Al₃CuTi₂ (space group R3̄m, #166) was studied in DFT-r2SCAN, where its field gradient Vzz (Ti) equals -0.70 ×10²¹ V/m², its field gradient's asymmetry (Ti) equals 0.00, its quadrupole coupling size (Ti) equals 4.17 MHz, its highest NQR line (Ti) equals 0.893 MHz, its field gradient Vzz (Cu) equals 1.59 ×10²¹ V/m² and its field gradient's asymmetry (Cu) equals 0.00.

Within r2SCAN + spin-orbit coupling, CB electrons in thallium vanadium sulfide (space group I4̄3m, #217) is found to have a highest power factor over relaxation time (300 K) of 25 ×10¹⁰ W/(m K² s), a highest power factor over relaxation time (600 K) of 37 ×10¹⁰ W/(m K² s) and a highest power factor over relaxation time (900 K) of 41 ×10¹⁰ W/(m K² s).

Within r2SCAN+rVV10, Hg3CdH4 (space group Immm) is found to have an electrons per atom (filled shells, Hg 5d) of 10, a band centre from the Fermi level (filled shells, Hg 5d) of -7.16 eV, an electrons per atom (filled shells, Cd 4d) of 10, a band centre from the Fermi level (filled shells, Cd 4d) of -9.50 eV, an electrons per atom (filled shells, H 1s) of 1.0 and a band centre from the Fermi level (filled shells, H 1s) of -7.36 eV.

A Rb_Y center in ScYRb₂Te₄ (space group P2/m, #10) was studied in r2SCAN+rVV10 with HSE06 band edges (remark: further charges may be stable), where its unpaired electrons (charge -1) equals 1 and its unpaired electrons (charge -2) equals 0.00.

the junction between Ga₀.₈₇₅In₀.₁₂₅Sb and In₀.₀₆₂₅Al₀.₉₃₇₅As₀.₅Sb₀.₅ on a (001) GaSb substrate was studied in HSE06 + spin-orbit coupling, where its electron barrier from the first layer into the second equals 0.252 eV, its hole barrier from the first layer into the second equals 0.647 eV and its theoretical second layer's gap equals 1.35 eV.

ZrTi3Mn6Si2 (space group P3m1) was studied in DFT-r2SCAN, where its density equals 6.09 g/cm³, its cohesive energy equals 4.41 eV/atom and its states at Fermi level equals 0.59 per eV per atom.

SnCrLiS₄ (space group Imma, #74) was studied in DFT-r2SCAN, where its energy of formation equals -0.98 eV/atom.

a (100)-oriented SnP₂N₄ surface (space group Cmm2, #35) (terminated by a half layer of Sn₄N₄, with 4 P beneath) was studied in DFT-r2SCAN, where its surface energy equals 1.32 J/m2.